hexagonal lanthanum oxide (space group No. 164), Sr_La–Vac_La | HSE06 | metastable (−4/−3) defect level above the top of the valence band: 1.31 eV | metastable (−4/−3) defect level below the bottom of the conduction band: 3.99 eV
monoclinic CdCuGaS₃ (space group No. 8) | HSE06+D3 | B (HSE06): 79 GPa | HSE06 shear modulus G: 27 GPa | elastic modulus E at the HSE06 level: 73 GPa | mean acoustic wave velocity: 2.702 km s⁻¹ | G_min: 14.4 GPa
TiSe2 (space group P63mc), at 4 GPa | GAM (remark: doubtful: it includes the strain energy of another functional's geometry) | enthalpy relative to the R3̄m phase: -18.85 meV/atom
monoclinic Cl₅PuV (space group No. 11) | r²SCAN+U+rVV10 | E_above_hull: 49 meV/atom | mass density: 4.36 g/cm^3 | DFT+SOC formation energy: -2.021 eV/atom
AgSnMnTe3 (space group P21/m), (100) surface, 15.1 Å film | PBEsol | total magnetic moment per atom: 0.67 Bohr magnetons per atom
orthorhombic B₁₀Rh₁₄Sr₅ (space group No. 69) | r2SCAN | Drude plasma energy ħΩ_p: 2.44 eV | Fermi velocity v_F (rms): 4.24 ×10⁵ m/s | bulk resistivity × electron mean free path: 37.8 ×10⁻¹⁶ Ω m² | plasma frequency along the direction where it is lowest: 2.15 eV | highest plasma frequency ω_p in any direction: 2.80 eV | product of bulk resistivity and mean free path (ρ_0λ) along the optimal axis: 30.0 ×10⁻¹⁶ Ω m²
monoclinic ClCoS (space group No. 12) | r²SCAN+rVV10 | closest Co–S contact distance: 2.18 angstrom | closest Co–Cl contact distance: 2.35 angstrom
orthorhombic Br₂Na₅S₄Ta (space group No. 38) | r²SCAN+rVV10 | closest Ta–S contact distance: 2.28 angstrom | closest Na–S contact distance: 2.70 angstrom | closest Na–Br contact distance: 2.77 angstrom